Computed values

Task: estimate the r2SCANh result for RbGaTe2 in I4/mcm.
Answer: conventional cell volume 554.2 Å³ and number of formula units Z 4

Q: What does r2SCAN+U give for alluaudite-type Fe3NaO12P3?
A: The conventional cell volume (76 atoms) is 848.2 Å³.

Q: What does rev-vdW-DF2 give for H2CoO2 in P-3m1?
A: The conventional cell volume is 38.59 Å³, the number of formula units Z is 1 and the volume per atom is 7.718 Å³.

Q: What does revPBE+D3 give for δ-yttrium(II) hydride?
A: The conventional cell volume (12 atoms) is 135.1 Å³.

Task: estimate the r2SCAN+rVV10 result for GeSe4Si in I-4.
Answer: conventional cell volume 315.6 Å³ and number of formula units Z 2

Task: estimate the r2SCAN+SOC result for AgGa2Zn in Cmcm.
Answer: conventional cell volume 282.4 Å³ and number of atoms in the cell 16

Task: estimate the N12 result for AgAl5Ga in P4/mmm.
Answer: conventional cell volume (Z = 1) 120.5 Å³

Q: What does HISS give for AsGe5Ta3 in C2?
A: The conventional cell volume (Z = 2) is 284.5 Å³ and the volume per atom is 15.81 Å³.

Q: What does CHGNet 0.3.0 (machine-learned potential) give for ZnTiO3 in Imma?
A: The conventional cell volume (20 atoms) is 209.3 Å³.

Task: estimate the r2SCAN+rVV10 result for ε-zinc(II) hydroxide.
Answer: conventional cell volume (20 atoms) 205.6 Å³

Q: What does PET-OMAD-S (machine-learned potential) give for Al2In3NP4 in Imm2?
A: The conventional cell volume is 416.1 Å³ and the number of formula units Z is 2.

Q: What does PET-OMat-S (machine-learned potential) give for Be3CdS6Zn2 in P3m1?
A: The conventional cell volume (Z = 1) is 217.8 Å³.

Q: What does PBEsol give for Ti2TaGe2Si4 in C222?
A: The conventional cell volume (18 atoms) is 261.1 Å³.

Q: What does PET-MAD-S 1.6 (machine-learned potential) give for Ca2MgPdZn in Imm2?
A: The conventional cell volume (Z = 2) is 238.0 Å³ and the volume per atom is 23.80 Å³.

Q: What does PBE give for Pt12GaGeSn2 in I4/mmm?
A: The conventional cell volume is 514.7 Å³, the number of atoms in the cell is 32 and the volume per atom is 16.09 Å³.

Task: estimate the r2SCAN+U result for Fe3(HPO4)4·4H2O in P2_1/c.
Answer: conventional cell volume 734.8 Å³ and number of atoms in the cell 78

Q: What does SevenNet-l3i5 (machine-learned potential) give for Sn5Si in P3m1?
A: The conventional cell volume (Z = 1) is 199.9 Å³.

Task: estimate the MACE-MPA-0 (machine-learned potential) result for Cs4O4Rh in C2/m.
Answer: conventional cell volume (18 atoms) 466.4 Å³ and volume per atom 25.91 Å³

Task: estimate the r2SCAN result for HfNO3Ta in P2_1.
Answer: conventional cell volume (12 atoms) 130.4 Å³

Q: What does PBEsol give for HfO8SrTa2 in Cm?
A: The conventional cell volume (Z = 2) is 323.8 Å³.

Task: estimate the r2SCAN+rVV10 result for Br6HfLi2 in P-31m.
Answer: conventional cell volume (Z = 1) 236.7 Å³ and volume per atom 26.30 Å³

Q: What does r2SCAN give for CdMg2Sb6Sr3Zn3 in P31m?
A: The conventional cell volume is 866.1 Å³ and the number of atoms in the cell is 30.

Q: What does PBE+D3(BJ) give for MgCdCl4 in P2/c?
A: The conventional cell volume is 281.1 Å³ and the number of formula units Z is 2.

Task: estimate the GAM result for Sr2AuSb in Fm-3m.
Answer: conventional cell volume (16 atoms) 526.7 Å³ and volume per atom 32.92 Å³